First-principles data

Crystal & Space group & Functional & Result \\
\hline
GaAlSb$_2$ & P$\bar{4}$m2, tetragonal & DFT-PBE & unit cell volume (4 atoms) 120.5 Å³ \\
MgZnSiGeP$_4$ & I$\bar{4}$, tetragonal & PET-OMat-S (machine-learned potential) & volume of the conventional unit cell (16 atoms) 334.4 Å³; volume per atom 20.90 Å³ \\
CsYCdN$_2$ & P$\bar{4}$m2, tetragonal & PW91 & unit cell volume (Z = 1) 125.0 Å³ \\
LiCuSn & F$\bar{4}$3m, cubic & DFT-r2SCAN & unit-cell volume (Z = 4) 220.0 Å³ \\
Y$_{15}$NiGe$_{16}$O$_{56}$ & Cm, monoclinic & DFT-r2SCAN & unit-cell volume 1936 Å³; number of atoms in the cell 176 \\
Y$_8$Sn$_5$P & I$\bar{4}$, tetragonal & DFT-r2SCAN & unit cell volume 773.4 Å³; number of formula units Z 2 \\
Hf5Nb13Sn8C12 & P2/m & DFT-r2SCAN & cell volume V (38 atoms) 571.9 Å³ \\
Ca$_3$CSe & Pm$\bar{3}$m, cubic & DFT (LDA) & conventional cell volume 112.1 Å³; number of atoms in the cell 5 \\
Ca2AgAu4Sb3 & P-4m2 & PET-MAD-S 1.6 (machine-learned potential) & conventional cell volume (Z = 1) 237.7 Å³ \\
Ga$_4$N$_2$AsSb & P3m1, trigonal & DFT-r2SCAN & unit-cell volume 141.0 Å³; number of formula units Z 1 \\
HfCl$_2$Br$_2$ & P2/c, monoclinic & DFT (LDA) & unit cell volume 269.5 Å³; number of atoms in the cell 10 \\
La$_3$V$_5$SnO$_{14}$ & C2, monoclinic & PBE+U & unit-cell volume (Z = 2) 650.0 Å³ \\
Ti$_3$VS$_4$ & P2/m, monoclinic & DFT-r2SCAN & unit cell volume 122.3 Å³; number of atoms in the cell 8 \\
CdHgZn$_3$Te$_5$ & R3m, rhombohedral & Stillinger-Weber (force field) & unit cell volume (hexagonal axes) 912.9 Å³; number of formula units Z 3 \\
RbSrI$_3$ & R3c, rhombohedral & vdW-DF3-opt2 & unit-cell volume (hexagonal axes) 1442 Å³; number of formula units Z 6; volume per atom 48.07 Å³ \\
FeHg$_7$As$_8$P$_8$ & P1, triclinic & r²SCAN+rVV10 & unit-cell volume (Z = 1) 557.8 Å³ \\